When NiCs3F7 [P4/mbm] is calculated with r2SCAN+U, the bulk modulus B is 27 GPa.
We ran r2SCAN+rVV10 on Au2BaAs4 [Fddd] and found that its bulk modulus B is 45 GPa.
When SnMgTeO6 [P321] is calculated with r²SCAN, the bulk modulus B is 150 GPa.
When NbBiO4 [C2/c] is calculated with r²SCAN, the bulk modulus B is 111 GPa.
When CoHoC2 [Amm2] is calculated with r²SCAN, the bulk modulus B is 186 GPa.
We ran r²SCAN on Zn2Zr4N [Fd-3m] and found that its bulk modulus B is 136 GPa.
We ran r²SCAN on Ni4Ti3As4 [Pm] and found that its bulk modulus B is 152 GPa.
We ran r²SCAN on Al2O3 [Pbcn] and found that its bulk modulus B is 256 GPa. In experiments on Al2O3 (phase not stated), the bulk modulus is 251.2 GPa (adiabatic).
When V4Y3LaO16 [C222] is calculated with r²SCAN, the bulk modulus B is 132 GPa.
When Fe3MoTe4 [P-43m] is calculated with MACE-MPA-0 (machine-learned potential), the bulk modulus B is 17 GPa.
When SrCu2Te2O6Cl2 [P2_1] is calculated with r²SCAN, the bulk modulus B is 51 GPa.
We ran r²SCAN on ScYSi2O7 [C2] and found that its bulk modulus B is 155 GPa.
When Sn3Au2Sr3 [Cmcm] is calculated with r²SCAN, the bulk modulus B is 50 GPa.
We ran r2SCAN+rVV10 on Ca2ZrSe4 [Pbam] and found that its bulk modulus B is 55 GPa.
When La2MnTiO6 [P21/c] is calculated with r²SCAN, the bulk modulus B is 160 GPa.
When Mn3BiO6 [P-1] is calculated with r²SCAN, the bulk modulus B is 159 GPa.